{"compound": "Pu2Ir3Si", "space_group": "R-3m, no. 166", "method": "r2SCAN meta-GGA", "magnitude of m_s(Pu) with SOC [μB]": 4.12}
{"compound": "anti-ThCr2Si2-type La2BiO2", "system": "wavelength: 633, thickness: 10", "method": "PBEsol, from the optical spectrum", "ħω_p (Drude) [eV]": 4.08}
{"compound": "Ca2Ti2SnSiO10", "space_group": "C2, no. 5", "method": "r2SCAN+D3(BJ)-ATM", "average volume per atom [Å³/atom]": 12.3}
{"compound": "Pr3OsO7", "space_group": "Cmcm, no. 63", "method": "r2SCAN meta-GGA", "C11 [GPa]": 278, "C12 [GPa]": 109, "C13 [GPa]": 121, "C22 [GPa]": 177, "C23 [GPa]": 48.0, "C33 [GPa]": 276}
{"compound": "Heusler DyPd2Sn", "method": "r2SCAN meta-GGA", "G-modulus [GPa]": 23.8, "elastic modulus (E) [GPa]": 66.9, "negative ratio of transverse to axial strain": 0.41, "ρ_calc [g cm⁻³]": 10.7, "inverse volume compressibility [GPa]": 121, "universal anisotropic index": 0.01}
{"compound": "trigonal Si3N4(10-10)/cubic SrTiO3(100), fit 2", "method": "r2SCAN+rVV10 with HSE06 band edges", "VBO (Si3N4 relative to SrTiO3) [eV]": 1.15, "CBO (Si3N4 relative to SrTiO3) [eV]": 3.96}
{"compound": "TlBaUBr6", "space_group": "P-31c, no. 163", "method": "r2SCAN+U shifted to the HSE06 gap", "refractive index at 589 nm (E ⊥ c)": 1.89, "refractive index for 589 nm light polarised parallel to the c-axis": 1.85}
{"compound": "BiMoO3", "space_group": "R3c, no. 161", "method": "HSE06 hybrid DFT", "calculated E_g [eV]": 1.11}
{"compound": "Lu2Sc3AgSe8", "space_group": "R3m, no. 160", "method": "MACE-MPA-0 (machine-learned potential)", "elastic stiffness c44 [GPa]": 11.83, "ν (Hill average)": 0.384, "polycrystalline longitudinal elastic wave velocity v_l [km/s]": 3.622, "shear sound speed (polycrystalline) [km/s]": 1.573, "Debye temperature from elastic constants [K]": 176.6}
{"compound": "C5H4N2O5Pb", "space_group": "P21/c, no. 14", "method": "r2SCAN+rVV10", "m_e* (11° from a*) [m_e]": 2.0, "m_e* at 11° from c [m_e]": 9.9, "effective mass of electrons along the crystallographic b axis [m_e]": 19}
{"compound": "cubic Gd2O3", "method": "r2SCAN meta-GGA", "remark": "the magnetic order is undecided", "magnetic moment per atom [μB/atom]": 0.00}
{"compound": "Ru2Pt3", "space_group": "R-3m, no. 166", "method": "PET-OMat-S (machine-learned potential)", "average volume per atom [Å³/atom]": 14.9}
{"compound": "Cu2Al2Te3S", "space_group": "C2, no. 5", "system": "(101) surface", "method": "r2SCAN meta-GGA", "surface energy σ [J m⁻²]": 0.42}
{"compound": "La2Zn5Ge3", "space_group": "Ibam", "method": "r2SCAN meta-GGA", "colour parameter L*": 79, "CIELAB a*": 1, "CIELAB b*": 0.00, "CIELAB chroma C*": 1}
{"compound": "RbNaCu4Cl4I2", "space_group": "Pm", "method": "HSE06 hybrid DFT", "average volume per atom [Å³/atom]": 27.5}
{"compound": "ZnI2", "space_group": "P-3m1, no. 164", "method": "r2SCAN+rVV10", "G-modulus [GPa]": 10, "elastic modulus (E) [GPa]": 27}
{"compound": "Sr4ZnO5", "space_group": "I4, no. 79", "method": "HSE06 hybrid DFT", "calculated min. direct gap [eV]": 4.180}
{"compound": "CsPbBiTe3", "space_group": "P21/m, no. 11", "method": "r2SCAN+rVV10", "ΔH_f [eV per atom]": -0.60}
{"compound": "YAg3Te3", "space_group": "R-3, no. 148", "system": "bands: hse06, direction: fastest, kelvin: 300, field: 100, length: 50", "method": "ensemble Monte Carlo (on r2SCAN's valleys corrected by HSE06)", "electron peak velocity v_peak [10⁷ cm/s]": 0.32, "applied field needed to bring electrons to 90% of their highest drift velocity [kV/cm]": 9.2, "electron peak-velocity field [kV/cm]": 15, "drop in electron drift velocity from its peak to its value at twice the peak field [%]": 21, "electron drift velocity at 100 kV/cm [10⁷ cm/s]": 0.24, "average electron energy at 100 kV/cm [eV]": 0.170}
{"compound": "ZnMn(CO3)2", "space_group": "R-3, no. 148", "system": "at 300 K", "method": "r2SCAN+U", "a-axis phonon thermal conductivity κ_ph [W/(m·K)]": 5.5, "phonon thermal conductivity along b [W/(m·K)]": 5.5, "κ_ph ∥ c [W/(m·K)]": 5.2}
{"compound": "MgPt4Ni2Pd2", "space_group": "Imm2", "method": "DFT (PBEsol)", "ΔH_f [eV per atom]": -0.20}
{"compound": "spinel Mg2GeO4", "method": "SevenNet-l3i5 (machine-learned potential)", "ΔH_f [eV per atom]": -2.33}
{"compound": "NiAgAl2", "space_group": "Fm-3m", "method": "r2SCAN meta-GGA", "magnetic moment per atom [μB/atom]": 0.00}
{"compound": "TiTa2FeCoGeC3", "space_group": "P4mm, no. 99", "system": "double counting: fixed, bands: r2scan, kelvin: 600", "method": "r2SCAN+DMFT at 600 K with a fixed double counting, paramagnetic", "DMFT-calculated electronic gap of the paramagnet [eV]": 0.0, "largest long-lived local moment of the paramagnet along a single axis from dynamical mean-field theory [μB]": 0.70, "max. local √⟨m_z²⟩ (DMFT) [μB]": 1.84}
{"compound": "SrSiTeO6", "space_group": "P-31c, no. 163", "method": "r2SCAN meta-GGA", "electron effective mass in the ab plane [m_e]": 0.49, "conduction-band effective mass along c [m_e]": 1.1}
{"compound": "ScSb", "space_group": "Pm-3m", "method": "r2SCAN meta-GGA", "density of states at the Fermi energy [per eV per atom]": 0.78}
{"compound": "Ca8Pt2In", "space_group": "C2/m, no. 12", "method": "r2SCAN meta-GGA", "C11 [GPa]": 60.2, "C12 [GPa]": 19.5, "C13 [GPa]": 21.5, "C22 [GPa]": 71.1, "C23 [GPa]": 16.6, "C33 [GPa]": 52.5}
{"compound": "monoclinic BiScO3", "system": "(20-1) surface, outermost layer a half layer of Sc, subsurface Bi, from the bulk band edges", "method": "HSE06 hybrid DFT", "surface electron affinity (EA) [eV]": 1.56}
{"compound": "Nb2TeSe3", "space_group": "P-6m2, no. 187", "method": "r2SCAN+rVV10", "magnetization [T]": 0.14, "degree of spin polarisation at the Fermi energy [%]": -39}
{"compound": "KNaHfF6", "space_group": "P312", "method": "HSE06 hybrid DFT", "wavenumber of the lowest-lying optical phonon at the Brillouin zone centre (negative if imaginary) [1/cm]": 77.11}
{"compound": "NaPuCl5", "space_group": "C2/c, no. 15", "method": "r2SCAN+rVV10", "magnetization [T]": 0.25}
{"compound": "LaPtAsO6", "space_group": "P312, no. 149", "method": "G0W0+BSE", "remark": "doubtful", "binding energy of the first direct exciton [eV]": 1.688, "first bright exciton energy E_X [eV]": 3.450, "index of refraction n at a wavelength of 589 nm accounting for electron-hole attraction": 2.104}